First-principles data

Calculations on ordered Mg$_{0.25}$Hg$_{0.75}$Te (R3m) with OFR2 yield a volume of the conventional unit cell (hexagonal axes, 24 atoms) of 822.2 Å³.
With HSE06, we obtain for V$_4$AuAlB$_2$ (Amm2) a volume of the conventional unit cell (Z = 2) of 198.9 Å³.
Calculations on AlB2-type ZrB$_2$ with PBEsol yield a volume of the conventional unit cell (Z = 1) of 30.21 Å³ and a volume per atom of 10.07 Å³.
Calculations on Gd4O4SeS (C2/m) with PBEsol yield a volume of the conventional unit cell (Z = 2) of 341.8 Å³.
Calculations on Mn$_2$O(PO$_4$) (C2/c) with r2SCAN+U yield a volume of the conventional unit cell (64 atoms) of 721.9 Å³ and a volume per atom of 11.28 Å³.
With PBEsol, we obtain for B2 CoFe (Pm$\bar{3}$m) a volume of the conventional unit cell of 21.95 Å³, a number of atoms in the cell of 2 and a volume per atom of 10.97 Å³.
With SCAN, we obtain for La$_2$YLuO$_6$ (P3m1) a volume of the conventional unit cell of 146.9 Å³ and a number of formula units Z of 1.
Calculations on ZnLa2P2Te (P-6m2) with PET-MAD-S 1.6 (machine-learned potential) yield a volume of the conventional unit cell of 202.6 Å³ and a number of formula units Z of 1.
With r2SCAN+rVV10, we obtain for C$_6$H$_{14}$Fe$_2$N$_4$O$_4$Te$_2$ (P$\bar{1}$) a volume of the conventional unit cell (Z = 1) of 362.8 Å³.
With PET-OMat-S (machine-learned potential), we obtain for ZnHfN2 (I-42d) a volume of the conventional unit cell (16 atoms) of 220.2 Å³ and a volume per atom of 13.76 Å³.
With MACE-MPA-0 (machine-learned potential), we obtain for LaPdAl (C2/m) a volume of the conventional unit cell of 283.9 Å³, a number of atoms in the cell of 12 and a volume per atom of 23.66 Å³.
With r2SCAN+U, we obtain for RbMnZrF$_7$ (Cmcm) a volume of the conventional unit cell (Z = 4) of 607.2 Å³.
With r2SCAN, we obtain for beta-Li$_3$N a volume of the conventional unit cell of 67.36 Å³ and a number of formula units Z of 2.
With HSE06, we obtain for BaZrO$_3$ (R$\bar{3}$) a volume of the conventional unit cell (hexagonal axes) of 489.4 Å³, a number of formula units Z of 6 and a volume per atom of 16.31 Å³.
With MS-B86bl, we obtain for Cd$_3$Hg$_3$S$_2$Se$_4$ (P3m1) a volume of the conventional unit cell (Z = 1) of 343.2 Å³ and a volume per atom of 28.60 Å³.
Calculations on Ba$_2$Cr$_2$OSe$_2$F$_2$ (I4/mmm) with r2SCAN (remark: not the ground state) yield a volume of the conventional unit cell (18 atoms) of 349.8 Å³ and a volume per atom of 19.44 Å³.
With r2SCAN, we obtain for Mg2Ag7Sn2Bi (Cmmm) a volume of the conventional unit cell (24 atoms) of 495.1 Å³ and a volume per atom of 20.63 Å³.
Calculations on rock-salt SnTe (Fm$\bar{3}$m) with r2SCAN+rVV10 yield a volume of the conventional unit cell (Z = 4) of 253.4 Å³ and a volume per atom of 31.67 Å³.
Calculations on VMoCr14 (Cmmm) with r2SCAN yield a volume of the conventional unit cell (32 atoms) of 420.8 Å³.
Calculations on Ti$_2$Co$_2$Ag (P4/mbm) with r2SCAN yield a volume of the conventional unit cell of 138.6 Å³ and a number of formula units Z of 2.
Calculations on BaPt4Si4 (I4/m) with r2SCAN yield a volume of the conventional unit cell of 332.9 Å³ and a number of atoms in the cell of 18.
Calculations on LiSrBO3 (P21/c) with optB86b-vdW yield a volume of the conventional unit cell of 280.6 Å³ and a number of formula units Z of 4.
Calculations on ErNiAl (P$\bar{6}$2m) with r2SCAN yield a volume of the conventional unit cell (9 atoms) of 157.1 Å³.
With r2SCAN+rVV10, we obtain for K$_2$NaBAs$_2$ (C2/m) a volume of the conventional unit cell of 684.5 Å³ and a number of formula units Z of 4.
Calculations on MgBeHg$_2$S$_4$ (I$\bar{4}$2m) with HISS yield a volume of the conventional unit cell (16 atoms) of 341.6 Å³.
With PET-MAD-S 1.6 (machine-learned potential), we obtain for VP (P-6m2) a volume of the conventional unit cell of 26.42 Å³ and a number of formula units Z of 1.
Calculations on La$_6$Ni$_3$Pd$_3$P$_{16}$S (P$\bar{4}$3n) with r2SCAN yield a volume of the conventional unit cell (58 atoms) of 1100 Å³.
Calculations on TlSnBi (Imm2) with r2SCAN yield a volume of the conventional unit cell of 188.3 Å³ and a number of atoms in the cell of 6.
Calculations on CaGa$_3$ (Pm$\bar{3}$m) with PBEsol+D3(BJ) yield a volume of the conventional unit cell of 73.39 Å³ and a number of atoms in the cell of 4.
With r2SCAN+rVV10, we obtain for Er$_4$RuHg (F$\bar{4}$3m) a volume of the conventional unit cell (Z = 16) of 2317 Å³.
With MACE-MPA-0 (machine-learned potential), we obtain for TaNbN$_2$ (Pmm2) a volume of the conventional unit cell of 43.62 Å³ and a number of formula units Z of 1.
Calculations on SnIn2GeO6 (R3) with SevenNet-l3i5 (machine-learned potential) yield a volume of the conventional unit cell (hexagonal axes) of 397.6 Å³ and a number of atoms in the cell of 30.